When hexagonal BaRh6Sb4 (P-6m2, no. 187) is calculated with DFT (r2SCAN), the shear modulus G is 53.5 GPa, the tensile modulus is 143 GPa, the Poisson coefficient is 0.34, the volumetric mass density is 9.95 g cm⁻³, the bulk modulus under hydrostatic loading is 149 GPa and the universal anisotropy index A^U is 0.02.

We ran DFT (LDA) on orthorhombic InGe2Te3 (Immm, no. 71) (+3% biaxial (001) strain at constant perpendicular cell length) and found that its DOS near EF (about ±0.2 eV) is 0.384 states/eV per atom.

When tetragonal Sc4TiAu5 (P4/mmm, no. 123) is calculated with DFT (r2SCAN), the interband part of Im ε(ω) at a photon energy of 3 eV is 7.0 and the interband part of Im ε(ω) at a photon energy of 5 eV is 7.5.

We ran r²SCAN+rVV10 on orthorhombic CaO3 (Aea2, no. 41) and found that its compression modulus is 85 GPa.